First-principles data

Crystal	Space group	Functional	Remark	Result
Sr2IrO4	I4/mmm	DFT (r2SCAN)	-	unit-cell volume 193.8 Å³; number of formula units Z 2
Ag3FBr2	P-3m1	RPBE	-	conventional cell volume 138.2 Å³; number of formula units Z 1
NbCo4Ge6	I-42m	DFT (r2SCAN)	-	conventional cell volume 317.6 Å³; number of formula units Z 2; volume per atom 14.44 Å³
chalcostibite CuSbS2	Pnma	r2SCAN+rVV10	-	unit cell volume (Z = 4) 337.3 Å³; volume per atom 21.08 Å³
HfZrTaNbGe2	C2/c, #15	r2SCAN+SOC	-	cell volume 442.1 Å³; number of formula units Z 4
Zn2Al3CrS8	R-3m, #166	PET-OMat-S (machine-learned potential)	-	unit cell volume (hexagonal axes) 765.4 Å³; number of atoms in the cell 42; volume per atom 18.22 Å³
La2Te2O7	Fd-3m, #227	DFT (r2SCAN)	-	unit-cell volume 1338 Å³; number of formula units Z 8; volume per atom 15.21 Å³
TaWV4	Cmmm, #65	PET-OMat-S (machine-learned potential)	-	cell volume V 176.0 Å³; number of formula units Z 2
CdSeO3	Pnma	DFT (r2SCAN)	-	unit cell volume 272.6 Å³; number of atoms in the cell 20; volume per atom 13.63 Å³
matlockite-type PbFBr	-	MACE-MPA-0 (machine-learned potential)	-	unit cell volume (Z = 2) 143.3 Å³; volume per atom 23.89 Å³
lithium metavanadate	P-1, #2	DFT (r2SCAN)	-	unit cell volume 243.6 Å³; number of formula units Z 4
WCo3Al2	P4/mmm, #123	EAM (force field)	doubtful: it relaxed to a cell whose proportions differ from the given one's by over 8%	cell volume V 83.61 Å³; number of formula units Z 1